crystal; symmetry; method; result
monoclinic ordered In0.2Ga0.4Al0.4; C2/m, monoclinic; r2SCAN; "Ga quadrupolar coupling constant CQ (absolute value) 17.4 MHz; maximum gallium nuclear quadrupole resonance (NQR) frequency 9.21 MHz; principal component of the electric field gradient at the aluminum site 0.56 ×10²¹ V/m²; EFG asymmetry parameter η at the Al site 0.41; Al quadrupolar coupling constant CQ (absolute value) 2.00 MHz; maximum aluminum nuclear quadrupole resonance (NQR) frequency 0.581 MHz"
KLiInAs2; C2/m; r2SCAN+rVV10; "Li quadrupolar coupling constant CQ (absolute value) 0.115 MHz; maximum lithium nuclear quadrupole resonance (NQR) frequency 0.060 MHz; principal component of the electric field gradient at the indium site -6.75 ×10²¹ V/m²; EFG asymmetry parameter η at the In site 0.62; In quadrupolar coupling constant CQ (absolute value) 126 MHz; maximum indium nuclear quadrupole resonance (NQR) frequency 20.3 MHz"
monoclinic C17H19NO2S; Cc, monoclinic; r2SCAN+rVV10; "S quadrupolar coupling constant CQ (absolute value) 29.7 MHz; maximum sulfur nuclear quadrupole resonance (NQR) frequency 16.4 MHz"
monoclinic CrKMnSe3; P2_1/m, monoclinic; r2SCAN; "Mn quadrupolar coupling constant CQ (absolute value) 21.7 MHz; maximum manganese nuclear quadrupole resonance (NQR) frequency 6.51 MHz; principal component of the electric field gradient at the chromium site 1.45 ×10²¹ V/m²; EFG asymmetry parameter η at the Cr site 0.46; Cr quadrupolar coupling constant CQ (absolute value) 5.27 MHz; maximum chromium nuclear quadrupole resonance (NQR) frequency 2.73 MHz"
rhombohedral Ce3K3Se8Ti; R-3m, rhombohedral; r2SCAN+rVV10; "Ti quadrupolar coupling constant CQ (absolute value) 2.17 MHz; maximum titanium nuclear quadrupole resonance (NQR) frequency 0.465 MHz"
tetragonal Ba2Cu2Eu2O11Ti2; P4/mmm, tetragonal; r2SCAN+U; "Cu quadrupolar coupling constant CQ (absolute value) 64.2 MHz; maximum copper nuclear quadrupole resonance (NQR) frequency 32.1 MHz; principal component of the electric field gradient at the titanium site -3.88 ×10²¹ V/m²; EFG asymmetry parameter η at the Ti site 0.00; Ti quadrupolar coupling constant CQ (absolute value) 23.2 MHz; maximum titanium nuclear quadrupole resonance (NQR) frequency 4.96 MHz"
monoclinic Cs2LaNp3O12; C2/m, monoclinic; r2SCAN+U; "La quadrupolar coupling constant CQ (absolute value) 74.3 MHz; maximum lanthanum nuclear quadrupole resonance (NQR) frequency 15.9 MHz"
CoNi2Cu; P4/mmm; r2SCAN; "Ni quadrupolar coupling constant CQ (absolute value) 0.691 MHz; maximum nickel nuclear quadrupole resonance (NQR) frequency 0.346 MHz; principal component of the electric field gradient at the copper site 0.48 ×10²¹ V/m²; EFG asymmetry parameter η at the Cu site 0.00; Cu quadrupolar coupling constant CQ (absolute value) 2.53 MHz; maximum copper nuclear quadrupole resonance (NQR) frequency 1.27 MHz"